Computed values

We ran HSE06 hybrid DFT on Lu on Ta's site in amorphous Ta2O5 (remark: this method missed its lab check; a learned potential made the glass) and found that its standard deviation over sites of the vertical charge transition level above the VBM, charge -1 to -2 is 0.47 eV.
When Sc₉In₃O₂ (P3̄m1) is calculated with r2SCAN meta-GGA, the electric field gradient Vzz at O is -0.04 ×10²¹ V/m², the η of the EFG at O is 0.00, the O quadrupolar coupling constant CQ (absolute value) is 0.025 MHz and the frequency of the uppermost O NQR line is 0.007 MHz.
When free carriers (electrons) in Lu₂Sn₂O₇ (Fd3̄m) is calculated with r2SCAN + SOC, the Seebeck coefficient (1e+18 cm⁻³ doping, 300 K) is -353 μV K⁻¹, the Seebeck coefficient (1e+19 cm⁻³ doping, 300 K) is -168 μV K⁻¹ and the Seebeck coefficient (1e+20 cm⁻³ doping, 300 K) is -48 μV K⁻¹.
We ran r2SCAN meta-GGA on BaLaMgNbO6 (F-43m) and found that its mean atomic volume is 13 A^3/atom.
When a (001)-oriented SrCaMn₂Bi₂H₂ surface (P4mm) is calculated with r2SCAN meta-GGA (remark: may be polar), the specific surface energy is 1.1 J m⁻².
When CaAu₃Ge (I4mm) is calculated with r2SCAN meta-GGA, the Ca 3d PDOS at EF (states/eV/Ca atom) is 0.30, the Au 5d PDOS at EF (states/eV/Au atom) is 0.10, the Ge 4s PDOS at EF (states/eV/Ge atom) is 0.062 and the Ge 4p PDOS at EF (states/eV/Ge atom) is 0.60.
When Na on Al's site in α-Al2O3 (R-3c) is calculated with DD-RSH-CAM (remark: further charges may be stable), the charge-state transition level (0/-1) under the CBM is 8.05 eV, the charge-state transition level (-1/-2) referenced to the VBM is 3.01 eV and the charge-state transition level (-1/-2) under the CBM is 7.04 eV.
When LiCa₂PuO₆ (P2₁/c) is calculated with r2SCAN meta-GGA, the electron effective mass m* along a direction tilted 4° from the reciprocal axis a* is 7.0 mₑ, the electron mass parallel to the b-axis is 8.5 mₑ and the me* (4° from [001]) is 10 mₑ.